First-principles data

We ran PET-MAD, on structures that it relaxed and DFT didn't on the (210) surface of RhLaSi (space group P2_13) (remark: on (210), nearest to Si) and found that its dissociation barrier of adsorbed N2 (MLIP, on MLIP-relaxed structures) is 0.59 eV and its machine-learned force field (MLFF) energy of side-by-side N2 dissociation products at MLFF-optimized geometries is -3.17 eV.